Calculated properties

DFT (PBEsol) gives MoF3 (R-3c) a cell volume (hexagonal axes, 24 atoms) of 353.8 Å³.
DFT (PBE) predicts that LaNi2Si2 (I4/mmm, #139) has a cell volume (10 atoms) of 164.3 Å³ and a volume per atom of 16.43 Å³.
r²SCAN+U gives Cu2InIrO6 (C2/c) a cell volume of 474.0 Å³ and a number of atoms in the cell of 40.
BEEF-vdW predicts that Mg3SSe2 (Immm) has a cell volume of 240.4 Å³ and a number of formula units Z of 2.
r²SCAN+rVV10 predicts that Ba2SbSe3 (Immm, #71) has a cell volume (Z = 2) of 390.4 Å³.
r²SCAN+rVV10 predicts that Cs2HgSiTe4 (I-42m, #121) has a cell volume of 600.0 Å³, a number of formula units Z of 2 and a volume per atom of 37.50 Å³.
r²SCAN+rVV10 gives ordered Hg0.75Zn0.25Te (I-42m, #121) a cell volume (16 atoms) of 526.6 Å³ and a volume per atom of 32.91 Å³.
DFT (PBEsol) gives Ru2Y3Zn4 (C2/m, #12) a cell volume (18 atoms) of 335.3 Å³.
HSEsol gives Pt2Si3 (P6_3/mmc, #194) a cell volume (Z = 2) of 155.1 Å³ and a volume per atom of 15.51 Å³.
DFT (PBEsol) predicts that In2OSi (I-42d, #122) has a cell volume of 336.6 Å³ and a number of atoms in the cell of 16.
DFT (PBEsol) predicts that As4CaCd5 (P-3m1, #164) has a cell volume (10 atoms) of 229.7 Å³.
HSE06 hybrid DFT predicts that Ta3CuAu2Zn6 (Cmmm) has a cell volume (Z = 2) of 372.4 Å³.
r²SCAN+U gives Fe3(SO4)4·2H2O (P21/c) a cell volume of 621.8 Å³, a number of formula units Z of 2 and a volume per atom of 10.72 Å³.
r2SCAN meta-GGA gives Ni3PtSi4U2 (P-4m2, #115) a cell volume (10 atoms) of 154.5 Å³.
r²SCAN+rVV10 gives CaAl2Te4 (P4/nbm) a cell volume (14 atoms) of 439.0 Å³.
PET-OMAD-S (machine-learned potential) predicts that AuPd2Te6 (P-31m, #162) has a cell volume of 218.6 Å³ and a number of formula units Z of 1.